DFT results

Task: estimate the DFT-HSE06 result for a tellurium-on-cadmium antisite defect (Te_Cd) in CdMgTe2 (Pmn2_1, No. 31).
Answer: (+2/+1) thermodynamic transition level above the valence band edge 0.26 eV, (+2/+1) thermodynamic transition level below the conduction band edge 2.10 eV, (+1/0) thermodynamic transition level above the valence band edge 0.54 eV, (+1/0) thermodynamic transition level below the conduction band edge 1.81 eV, (0/-2) thermodynamic transition level above the valence band edge 1.55 eV and (0/-2) thermodynamic transition level below the conduction band edge 0.80 eV

Q: What does DD-RSH-CAM give for a missing sulfur atom (V_S) in InSbS3 (Pnma, No. 62) (site 4c at 0.0 0.25 0.88) (remark: further charges may be stable)?
A: The (+2/0) thermodynamic transition level above the valence band edge is 1.78 eV and the (+2/0) thermodynamic transition level below the conduction band edge is 0.46 eV.

Q: What does r²SCAN with HSE06 band edges give for sulfur replacing oxygen (S_O) in zircon-type TbPO4 (remark: further charges may be stable; 4f levels left out)?
A: The (+2/0) thermodynamic transition level above the valence band edge is 1.53 eV, the (+2/0) thermodynamic transition level below the conduction band edge is 6.34 eV, the (0/-2) thermodynamic transition level above the valence band edge is 6.22 eV and the (0/-2) thermodynamic transition level below the conduction band edge is 1.66 eV.

Q: What does DD-RSH-CAM give for interstitial H in HgZnS2 (P-4m2)?
A: The (+1/0) thermodynamic transition level above the valence band edge is 1.91 eV and the (+1/0) thermodynamic transition level below the conduction band edge is 0.00 eV.

Q: What does r²SCAN with HSE06 band edges give for interstitial H in InNbO4 (P2/c) (remark: further charges may be stable)?
A: The (+1/0) thermodynamic transition level above the valence band edge is 4.15 eV and the (+1/0) thermodynamic transition level below the conduction band edge is 0.65 eV.

Task: estimate the DFT-HSE06 result for interstitial H in CaMg2Bi2 (P-3m1).
Answer: (+1/-1) thermodynamic transition level above the valence band edge 0.12 eV and (+1/-1) thermodynamic transition level below the conduction band edge 1.00 eV

Task: estimate the r²SCAN with HSE06 band edges result for lithium replacing calcium (Li_Ca) in CaAlO4B (Ccc2, No. 37) (remark: further charges may be stable).
Answer: (0/-1) thermodynamic transition level above the valence band edge 2.20 eV and (0/-1) thermodynamic transition level below the conduction band edge 4.38 eV

Task: estimate the DFT-HSE06 result for N on O's site in Ca2SnO4 (Imma) (site 8h at 0 0.04 0.25).
Answer: (0/-1) thermodynamic transition level above the valence band edge 2.33 eV and (0/-1) thermodynamic transition level below the conduction band edge 1.41 eV

Task: estimate the DFT-r2SCAN result for a vacancy–carbon defect pair (V_B–C_B) in BN (F-43m, No. 216).
Answer: (+1/0) thermodynamic transition level above the valence band edge 0.60 eV, (0/-1) thermodynamic transition level above the valence band edge 1.76 eV and (-1/-2) thermodynamic transition level above the valence band edge 2.53 eV

Task: estimate the DD-RSH-CAM result for Mo on Ta's site in BaTaF7 (Pa-3).
Answer: (+1/0) thermodynamic transition level above the valence band edge 5.62 eV, (+1/0) thermodynamic transition level below the conduction band edge 6.09 eV, (0/-1) thermodynamic transition level above the valence band edge 7.13 eV and (0/-1) thermodynamic transition level below the conduction band edge 4.58 eV

Q: What does DFT-HSE06 give for Cl on O's site in CaB4O7 (Pmn21) (site 2a at 0 0.78 0.6) (remark: further charges may be stable)?
A: The (+1/-1) thermodynamic transition level above the valence band edge is 5.63 eV and the (+1/-1) thermodynamic transition level below the conduction band edge is 2.95 eV.

Q: What does DFT-HSE06 give for F vacancy in SrMgSbF (P4/nmm)?
A: The (+1/0) thermodynamic transition level above the valence band edge is 1.33 eV and the (+1/0) thermodynamic transition level below the conduction band edge is 0.35 eV.